Calculated properties

[r2SCAN+U+rVV10] Cl4Ga2Mn [Pbam, no. 55]: unit cell volume = 356.2 Å³, number of atoms in the cell = 14
[SevenNet-l3i5 (machine-learned potential)] Tm2O2Se (thulium oxyselenide) [P-3m1, no. 164]: cell volume V = 83.57 Å³, number of atoms in the cell = 5, volume per atom = 16.71 Å³